Q: What does r²SCAN with HSE06 band edges give for Ag2VO6As (P-1) (remark: only lower bounds)?
A: The n-type Fermi-level limit below the conduction band edge is 0.85 eV.